First-principles data

DFT-PBEsol predicts that tetragonal TiPbO₃ (remark: doubtful: it relaxed to a cell whose proportions differ from the given one's by over 8%) has a volume of the conventional unit cell of 62.88 Å³, a number of formula units Z of 1 and a volume per atom of 12.57 Å³.

DFT (r2SCAN) gives Pd₁₉Mn (space group P4/mmm) a cell volume V of 299.0 Å³ and a number of formula units Z of 1.

r2SCAN+rVV10 predicts that SnHf₂O₆ (space group P2₁/c) has a cell volume of 834.5 Å³ and a number of atoms in the cell of 72.

DFT (r2SCAN) predicts that Ba3Ag4Ga4 (space group Immm) has a volume of the conventional unit cell of 588.9 Å³ and a number of atoms in the cell of 22.

DFT (r2SCAN) predicts that Ru₃Ti₃Rb₂Te₆ (space group P6̄) has a unit-cell volume of 391.9 Å³ and a number of formula units Z of 1.

DFT (r2SCAN) predicts that ordered Hf₀.₅Zr₀.₅O₂ (space group P2/c) has a unit cell volume (12 atoms) of 148.3 Å³.

rev-vdW-DF2 gives BaAs₂H₈ (space group C2/m) a cell volume V of 339.8 Å³ and a number of atoms in the cell of 22.

DFT (r2SCAN) predicts that Au₇Pd₂ (space group P3̄1m) has a cell volume V (9 atoms) of 152.2 Å³ and a volume per atom of 16.91 Å³.

r2SCAN+D3(BJ) predicts that cubic NbC has a conventional cell volume (8 atoms) of 89.07 Å³.

PET-MAD-S 1.6+D3(BJ) (machine-learned potential) gives Ca₄SrBaF₁₂ (space group C2/m) a cell volume V of 532.1 Å³, a number of atoms in the cell of 36 and a volume per atom of 14.78 Å³.

MACE-MPA-0 (machine-learned potential) predicts that CuPTe₃ (space group Cmc2₁) has a unit cell volume (20 atoms) of 542.0 Å³.

PET-OMAD-S (machine-learned potential) predicts that Sc3AuIn2Al3 (space group P-62m) has a unit cell volume (Z = 1) of 175.2 Å³ and a volume per atom of 19.47 Å³.

DFT-PBEsol gives Sb₃Al₃P₂As₄ (space group Cm) a cell volume of 567.8 Å³ and a number of formula units Z of 2.

DFT-PBEsol gives Al₂GaScN₄ (space group P4̄2m) a conventional cell volume of 92.86 Å³, a number of formula units Z of 1 and a volume per atom of 11.61 Å³.

r2SCAN+rVV10 predicts that Zn₃HgSi₂₁P₃ (space group C2/m) has a volume of the conventional unit cell (112 atoms) of 2358 Å³.

SevenNet-l3i5 (machine-learned potential) gives Sn₅GeSi₂ (space group Cm) a cell volume V of 478.6 Å³ and a number of formula units Z of 2.